- Al2CrCuIr2Ti2 (P-4m2, No. 115): r2SCAN meta-GGA 3d-projected local density of states at the Fermi level per eV per titanium atom 0.32, 3d-projected local density of states at the Fermi level per eV per chromium atom 0.71, 5d-projected local density of states at the Fermi level per eV per iridium atom 0.12, 3d-projected local density of states at the Fermi level per eV per copper atom 0.051, 3p-projected local density of states at the Fermi level per eV per aluminum atom 0.062
- Ba6PdAu2 (Pnnm): r2SCAN meta-GGA ΔE_f -0.53 eV/atom
- Ti-Mo compound TiMo (Imma, No. 74): r2SCAN meta-GGA ρλ along the worst axis 11.6 ×10⁻¹⁶ Ω m²
- CoGa2O4 (cobalt gallium oxide) (P4122, No. 91): r2SCAN+U crystal density 6.07 g/cm^3
- AlCOSc (R-3m, No. 166): r2SCAN shifted to the HSE06 gap calculated onset–gap separation (E_onset − E_gap) 1.75 eV, direct absorption onset at α = 10 μm⁻¹ 3.00 eV, direct contribution to the absorption coefficient at 589 nm 0.00 per μm, maximum theoretical PV efficiency for a 0.5-micrometer-thick absorber (direct absorption only) 2.9 %
- LaAsTe(100) (Pnma)/SiGe(110) (F-43m) heterojunction: r2SCAN+rVV10 with HSE06 band edges barrier height for electrons going from SiGe to LaAsTe -0.56 eV
- Rh-Co compound RhCo (I41/amd, No. 141), (101) face, 13.0 Å slab: PET-OMat-S (machine-learned potential) surface energy σ 2.35 J m-2
- Cu2Ga2S3Te (C2, No. 5), p-type carriers: HSE06 + spin-orbit coupling (S²σ/τ)_max at T = 300 K subject to abs(S) ≥ 100 μV/K 11 ×10¹⁰ W/(m K² s)
- Ba2Zn4In3Ga (P-4m2): r2SCAN meta-GGA 5d-projected local density of states at the Fermi level per eV per barium atom 0.58, 3d-projected local density of states at the Fermi level per eV per zinc atom 0.011, 5s-projected local density of states at the Fermi level per eV per indium atom 0.045, 5p-projected local density of states at the Fermi level per eV per indium atom 0.57, 4s-projected local density of states at the Fermi level per eV per gallium atom 0.074, 4p-projected local density of states at the Fermi level per eV per gallium atom 0.48
- BaSn(PO4)2 (C2/m), F on O's site, site 4i at 0.31 0 0.88: HSE06 hybrid DFT (+/-) thermodynamic transition level above the valence band edge 4.44 eV, (+/-) thermodynamic transition level below the conduction band edge 1.50 eV
- Ti2ZnN (P63/mmc), +2.4% uniaxial strain along [1-100], other dimensions held: r2SCAN meta-GGA softest optical mode frequency at q = 0 (negative if unstable) 82.16 cm⁻¹
- zinc-blende AsGa (F-43m, No. 216), Mo_Ga defect: DD-RSH-CAM zero-phonon line (ZPL) for hole capture at q = 0 0.85 eV, relaxation energy for hole capture in charge state 0 0.27 eV, mean energy of the phonons coupled to hole capture by a centre of charge 0 22 meV, lower limit of the Huang-Rhys parameter for hole capture at q = 0 12.5, classical activation energy for non-radiative capture of a hole by the defect with charge 0 0.30 eV, E_em (radiative h⁺ capture, initial charge 0) 0.57 eV
- Ba2VCl6 (barium vanadium chloride) (P21/c, No. 14): r2SCAN+U+rVV10 energy above hull (E_hull) 3 meV per atom, crystal density 3.66 g/cm^3
- K2BaI4 (potassium barium iodide) (C2/m, No. 12): r2SCAN+rVV10 hole effective mass at 3° from the a axis 1.5 m₀, effective mass of holes in the b direction 7.8 m₀, hole eff. mass (3° from ab-plane normal) 25 m₀
- AsCa2NaO (P4/mmm, No. 123): mBEEF ΔE_f -1.82 eV/atom
- Hf2S6Te (C2/m, No. 12): r2SCAN + spin-orbit coupling (remark: The undoped crystal's own electrons and holes change the coefficient by 10 μV/K or more up to 10¹⁸ per cm³ at 900 K, and the second set's often at heavier doping and lower temperature too. Those values hang on the gap, and on giving electrons and holes the same relaxation time. r2SCAN usually makes a gap too narrow. HSE06 gives these bands a gap of 1.75 eV) thermopower S (undoped, best-conducting direction, 900 K) -515 uV/K, Seebeck coefficient S of the undoped material at 900 K along the axis of second-highest conductivity 26 uV/K, undoped Seebeck coefficient along the third-best conducting direction at 900 K 404 uV/K
- AlVO4 (aluminum vanadium oxide) (F-43m, No. 216): B3PW91 calculated lowest direct band-gap energy E_dir 5.535 eV
- amorphous In57Mg30Al13 oxide: r2SCAN+rVV10 (remark: a learned potential made the glass; this method failed its lab check; its conductivities tend to be low) Allen–Feldman κ at 100 K 0.408 W/(m K), Allen–Feldman κ at 150 K 0.565 W/(m K), Allen–Feldman κ at 200 K 0.678 W/(m K), Allen–Feldman κ at 250 K 0.756 W/(m K), Allen–Feldman κ at 400 K 0.876 W/(m K), Allen–Feldman κ at 500 K 0.911 W/(m K)
- CdBeSe2 (cadmium beryllium selenide) (I-42d, No. 122), p-type carriers: r2SCAN + spin-orbit coupling Seebeck coefficient at 300 K and a carrier concentration of 1e+18 cm⁻³ 481 uV/K, Seebeck coefficient at 300 K and a carrier concentration of 1e+19 cm⁻³ 293 uV/K, Seebeck coefficient at 300 K and a carrier concentration of 1e+20 cm⁻³ 143 uV/K, Seebeck coefficient at 300 K and a carrier concentration of 1e+21 cm⁻³ 51 uV/K
- FeCrTe5 (iron chromium telluride) (P21/c, No. 14): r2SCAN+rVV10 (remark: the magnetic order is undecided) μ_0M 0.00 T, magnitude of the spin polarization at the Fermi level 0.00 %, energy by which FM order is favored over the best competing order -29 meV per magnetic atom
- BaBrSe (Immm, No. 71): optPBE-vdW ΔE_f -2.03 eV/atom
- PbTi3O7 (lead titanium oxide) (P21/m, No. 11), Ti_i defect: DD-RSH-CAM (4+/3+) thermodynamic transition level above the valence band edge 2.75 eV, (4+/3+) thermodynamic transition level below the conduction band edge 1.27 eV
- AgHgVO4 (silver mercury vanadium oxide) (C2, No. 5): r2SCAN + spin-orbit coupling 900 K thermoelectric power (TEP) without doping -116 uV/K
- Ge6N11Y3 (P4bm, No. 100): HSE06 hybrid DFT calculated lowest direct bandgap 4.20 eV, calculated SOC-corrected band gap 4.07 eV
- SrMgSn (Pnma), electrons: r2SCAN + spin-orbit coupling (remark: The undoped crystal's own electrons and holes change the coefficient by 10 μV/K or more up to 10²⁰ per cm³ at 300 K, up to 10²⁰ at 600 K and up to 10²⁰ at 900 K, and the second set's often at heavier doping and lower temperature too. Those values hang on the overlap, and on giving electrons and holes the same relaxation time. r2SCAN can close a real gap. HSE06 gives these bands no gap) maximum S²σ/τ at 300 K 13 ×10¹⁰ W/(m K² s), maximum S²σ/τ at 600 K 35 ×10¹⁰ W/(m K² s), maximum S²σ/τ at 900 K 58 ×10¹⁰ W/(m K² s)
- Ta2Ga (I4/mmm): GGA-PBEsol elastic constant C13 124.7 GPa, elastic constant C33 328.3 GPa, elastic constant C44 95.95 GPa, ν_VRH 0.309
- VSbO4 (P21/c), at 600 K: r2SCAN meta-GGA frequency at 50% cumulative lattice thermal conductivity 100 cm⁻¹, frequency at 90% cumulative lattice thermal conductivity 256 cm⁻¹
- Rb2SrOsO6 (Fm-3m): vdW-DF3-opt2 mean atomic volume 16.0 Å3/atom
- BaLaAgO3 (barium lanthanum silver oxide) (P21/m, No. 11): HSE06 hybrid DFT high-frequency dielectric constant 3.87, refractive index (RI) 1.97, birefringence magnitude 0.038, reflectance R (hν < E_g) 0.106, high-frequency polarizability α_∞ 14.3 Å³ per formula unit
- NbO2 (niobium oxide) (C2/m, No. 12): r2SCAN meta-GGA avg. Bader vol. (Nb) 10.9 Å^3, avg. Bader vol. (O) 14.5 Å^3
- Ni-Cu-Al compound Ni2Cu2Al3 (I4mm, No. 107), biaxially strained by +2.4% in the (001) plane, cell otherwise fixed: r2SCAN meta-GGA average DOS within approximately ±0.2 eV of the Fermi level 0.338 states/eV per atom, strain energy per atom 13.44 meV per atom, mean in-plane stress σ_∥ (positive = tensile) 7.092 GPa
- amorphous Si53Al40Zr7 oxide: r2SCAN+rVV10 (remark: a learned potential made the glass) site-averaged Al Born charge 2.76 e, site-averaged O Born charge -1.72 e, site-averaged Si Born charge 3.19 e, site-averaged Zr Born charge 4.19 e